copper rhodium titanium oxide (CuRhTiO4) (P4122)
functional: r2SCAN+U
calculated direct band gap: 1.15 eV

titanium tin oxide (TiSnO4) (Cm), 600 K
functional: DFT (r2SCAN)
lattice thermal conductivity κ_L: 4.5 W/m·K
isotopically pure lattice thermal conductivity: 4.6 W/m·K
polycrystalline lattice thermal conductivity (100 nm grain size): 3.7 W/m·K
lattice heat diffusivity: 1.4 mm²/s
isochoric volumetric heat capacity: 3.36 MJ/(m³ K)
heat-capacity-weighted anharmonic linewidth (% of frequency): 5.0

AgPoF6 (Fm-3m)
functional: DFT (r2SCAN)
density of electronic states at ε_F: 0.17 per eV per atom

rubidium samarium copper sulfide (RbSm2CuS4) (Cmcm), 600 K
functional: DFT (r2SCAN)
cubic force at classical thermal amplitudes (% of harmonic): 29
percent of heat-carrying phonon scattering due to four-phonon processes: 20
off-diagonal contribution to lattice thermal conductivity in percent: 16

Li3Zn2SbO6 (C2/m), vacancy on the Sb sublattice (VSb), at the chemical potential limit most favorable to the defect
functional: r2SCAN with HSE06 band edges
formation energy with the Fermi level at midgap: 5.31 eV

YSc4Rh2 intermetallic (P21/m)
functional: DFT (r2SCAN)
Curie temperature: 12 K
molecular-field ordering temperature: 15 K
Weiss temperature θ_W: 15 K
bandwidth of the spin-wave dispersion: 64 meV

L11 NiCu (R-3m), (01-12) surface
functional: RPBE
DFT (RPBE) adsorption energy for O*: 0.33 eV

Cd4Te3S (Pmm2), F on the Te site (FTe), 1c site at fractional coordinates (0.5, 0, 0.27), growth optimized for forming this defect
functional: r2SCAN+rVV10 with HSE06 band edges
formation energy with the Fermi level at midgap: 1.15 eV

Ag2CdGeTe2Se2 (C2), electron carriers
functional: HSE06 + SOC
thermopower S with 1e+18 carriers/cm³ at 600 K: -300 μV K⁻¹
thermopower S with 1e+19 carriers/cm³ at 600 K: -132 μV K⁻¹
thermopower S with 1e+20 carriers/cm³ at 600 K: -79 μV K⁻¹

Ti6Sn5 intermetallic (Immm)
functional: DFT (r2SCAN)
total magnetic moment per atom: 0.00 μ_B/atom

titanium vanadium gallium nitride (TiVGaN) (P-3m1)
functional: DFT (r2SCAN)
shear modulus of elasticity: 122 GPa
Young's modulus: 299 GPa

BaY2PdO5 (P4/mbm), electrons
functional: r2SCAN + SOC
maximum S²σ/τ at 300 K: 17 ×10¹⁰ W/(m K² s)
maximum S²σ/τ at 600 K: 21 ×10¹⁰ W/(m K² s)
maximum S²σ/τ at 900 K: 19 ×10¹⁰ W/(m K² s)

Pt (111) (Fm-3m)/LaOF (101) (P4/nmm) stack
functional: r2SCAN+rVV10 with HSE06 band edges
remark: this method failed a lab check: a barrier's change between two metals on one substrate
n-SBH: 4.10 eV
p-SBH: 2.29 eV

SrCaYBiO6 (P-1)
functional: hybrid DFT (HSE06)
high-frequency dielectric constant ε_∞: 3.92
index of refraction (n): 1.98
birefringence magnitude: 0.021
optical reflectivity at photon energies below E_g: 0.108
α_el: 16.9 Å³ per formula unit

sodium plutonium chloride (Na3PuCl8) (P2)
functional: r2SCAN+U
volume per atom: 29.9 Å³ per atom

LiCuSO4 (I-4)
functional: MACE-MPA-0 (machine-learned potential)
K_0: 46 GPa